TlInF6 (R-3)
functional: DFT-LDA
volume of the conventional unit cell (hexagonal axes, Z = 3): 322.1 Å³

Zr2As2S (I4/mmm)
functional: DFT (PBEsol)
unit cell volume: 312.8 Å³
number of atoms in the cell: 10